Simulation summary

tetragonal Zn$_2$SnSiAs$_4$ (I$\bar{4}$); Boltzmann equation in r2SCAN; anisotropy factor κ$_{lat}$(max)/κ$_{lat}$(min) at T = 300 K from the BTE with the r2SCAN meta-GGA 1.03; smallest eigenvalue of the κ$_L$ tensor at 300 K (r2SCAN-BTE) 14.60 W/(m·K); mean phonon Γ/ω (r2SCAN, 300 K) 0.6 %; orientation-averaged phonon thermal conductivity at 300 K from r²SCAN Boltzmann transport calculations 14.94 W/(m·K)
triclinic copper vanadium oxide CuV$_3$O$_8$ (P$\bar{1}$); Boltzmann equation in r2SCAN (remark: without scattering by spins); anisotropy factor κ$_{lat}$(max)/κ$_{lat}$(min) at T = 300 K from the BTE with the r2SCAN meta-GGA 2.07; smallest eigenvalue of the κ$_L$ tensor at 300 K (r2SCAN-BTE) 4.16 W/(m·K); r²SCAN-calculated mean κ$_{ph}$ at 300 K 6.95 W/(m·K)
rhombohedral lutetium magnesium chromium sulfide Lu$_3$Mg$_2$CrS$_8$ (R$\bar{3}$m); Boltzmann equation in r2SCAN (remark: without scattering by spins); anisotropy factor κ$_{lat}$(max)/κ$_{lat}$(min) at T = 300 K from the BTE with the r2SCAN meta-GGA 1.17; smallest eigenvalue of the κ$_L$ tensor at 300 K (r2SCAN-BTE) 7.67 W/(m·K); r²SCAN-calculated mean κ$_{ph}$ at 300 K 8.6 W/(m·K)
monoclinic potassium vanadium oxide KV$_3$O$_7$ (C2/m); Boltzmann equation in r2SCAN (remark: without scattering by spins); anisotropy factor κ$_{lat}$(max)/κ$_{lat}$(min) at T = 300 K from the BTE with the r2SCAN meta-GGA 4.39; lattice thermal conductivity along the least conductive direction at 300 K (r2SCAN) 0.94 W/(m·K); orientation-averaged phonon thermal conductivity at 300 K from r²SCAN Boltzmann transport calculations 2.55 W/(m·K)
rhombohedral HgZnTeS (R3m); Boltzmann equation in r2SCAN+rVV10 (remark: without scattering by electrons); anisotropy factor κ$_{lat}$(max)/κ$_{lat}$(min) at T = 300 K from the BTE with the r2SCAN meta-GGA 2.01; smallest eigenvalue of the κ$_L$ tensor at 300 K (r2SCAN-BTE) 1.12 W/(m·K); isotropically averaged lattice contribution to the thermal conductivity at 300 K (vdW-corrected r2SCAN) 1.87 W/(m·K)